Computed values

SnP2 in Pa-3 by r2SCAN meta-GGA → unscreened Drude plasma frequency ħω_p 3.05 eV, first (lowest) plasmon energy 17.08 eV, α_s (opaque sample) 55 %, visible light transmittance of a 10 nm film 22 %, average imaginary part of the interband relative permittivity (800–2500 nm) 13
rhombohedral Li2RhSi2 in R-3m by r2SCAN meta-GGA → unscreened Drude plasma frequency ħω_p 6.18 eV, minimum principal-axis bare plasma energy ħω_p,min 5.63 eV, first (lowest) plasmon energy 18.90 eV, α_s (opaque sample) 45 %, visible light transmittance of a 10 nm film 32 %, hyperbolic spectral bandwidth Δ(ħω) 0.00 eV